Within r²SCAN, tetragonal Zr2ZnIn (I4/mmm) is found to have a unit cell volume (Z = 2) of 161.6 Å³.

rhombohedral SrPbSe2 (R-3m) was studied in r²SCAN, where its volume of the unit cell (hexagonal axes, 12 atoms) equals 364.8 Å³.

Ca2TaTiO6 (Fm-3m) was studied in PBE, where its unit cell volume (Z = 4) equals 496.3 Å³.

Cd4I5Br3 (Pm) was studied in rVV10 (remark: doubtful: it relaxed to a cell whose proportions differ from the given one's by over 8%), where its unit cell volume equals 408.6 Å³ and its number of formula units Z equals 1.

Within r2SCAN+rVV10, hexagonal Mg(SH)I (P6_3mc) is found to have a unit cell volume (Z = 2) of 181.4 Å³.

Within vdW-DF-cx, rhombohedral lithium aluminum diselenide (R3m) is found to have a volume of the conventional unit cell (hexagonal axes, Z = 3) of 280.1 Å³.

tetragonal lead orthogermanate (I4/mmm) was studied in PBEsol, where its cell volume equals 188.6 Å³, its number of atoms in the cell equals 14 and its volume per atom equals 13.47 Å³.

Within Stillinger-Weber (force field), wurtzite CdTe (P63mc) is found to have a unit cell volume (4 atoms) of 137.7 Å³.

Within HSE06, orthorhombic TaVGa2 (Amm2) is found to have a unit cell volume (8 atoms) of 122.8 Å³ and a volume per atom of 15.35 Å³.

orthorhombic Pt3ZnPbSb (Amm2) was studied in vdW-DF2, where its cell volume equals 550.8 Å³ and its number of formula units Z equals 4.

CsNaCr2As2 (P4/nmm) was studied in r²SCAN, where its unit cell volume equals 363.1 Å³ and its number of formula units Z equals 2.

Within HSE06, AuCu3-type YPt3 is found to have a unit cell volume of 68.24 Å³ and a number of formula units Z of 1.

Hf2Zr6ON (Fm-3m) was studied in r²SCAN, where its unit cell volume equals 749.5 Å³ and its number of atoms in the cell equals 40.

YbCo2 (I41/amd) was studied in PBEsol (remark: doubtful), where its unit cell volume (Z = 4) equals 171.9 Å³ and its volume per atom equals 14.33 Å³.

Nb5Tl2Te2 (P4/mmm) was studied in PBEsol, where its volume of the conventional unit cell (Z = 2) equals 397.1 Å³.

Within LDA, monoclinic ZnGa2Se2S2 (C2) is found to have a unit-cell volume of 296.2 Å³, a number of atoms in the cell of 14 and a volume per atom of 21.16 Å³.